Crystal	Space group	Theory	Energy above the hull (EAH) [meV atom⁻¹]	E_coh [eV/atom]	Electronic DOS g(EF) [per eV per atom]	Sommerfeld constant without mass enhancement [mJ/(mol K²)]	Mass density [g/cm^3]
Ca5Rh2	#12	r2SCAN meta-GGA	46	3.33	0.61	10.08	3.35